First-principles data

[r²SCAN] Hf2BeB3 (Pmm2): total spin moment = 0.00 μB per formula unit
[r²SCAN] Li2Cu2SiTe3Se (Pmn21, orthorhombic): total magnetic moment = 0.00 μB per formula unit
[PBEsol] Rb2VBr2I4 (I4/mmm, tetragonal) (remark: another spin order may be lower): total magnetic moment per formula unit = 1.00 μB
[r²SCAN] HfCrSn2 (I4/mmm, tetragonal): total magnetic moment = 0.00 μB per formula unit
[r²SCAN] Mn3Ni3SbAs2 (P-62m, hexagonal) (remark: the magnetic order is undecided): total magnetic moment = 11.81 μB per formula unit
[r²SCAN+U+rVV10] ZnFeCl4 (R-3m, rhombohedral) (remark: the magnetic order is undecided): magnetic moment per formula unit = 4.00 μB
[HSE06] BFO (R-3, rhombohedral): total magnetic moment = 0.00 μB per formula unit
[r²SCAN] MoO2F2 (P-3): magnetic moment = 0.00 μB per formula unit
[r²SCAN] PaPuGe2O8 (I-4m2, tetragonal): total spin moment = 5.00 μB/formula unit
[BEEF-vdW] L12 Zr3Al: net moment per formula unit = 0.00 μB
[r²SCAN] GaSiO3 (I41/a, tetragonal): total spin moment per formula unit = 0.00 μB
[r²SCAN] Cu(AsF6)F (Imma, orthorhombic): total spin moment = 0.00 μB/formula unit
[r²SCAN] MgCdMn4Te6 (P3m1, trigonal) (remark: not the ground state): total spin moment = 20.00 μB/formula unit
[PBE] Eu3CoO4 (Pm-3m) (remark: another spin order may be lower): total magnetic moment per formula unit = 22.07 μB
[r²SCAN] TaCo4Ge4 (P21, monoclinic): magnetic moment per formula unit = 0.07 μB
[r²SCAN] Sc2TaC2 (P-3m1): total spin moment per formula unit = 0.00 μB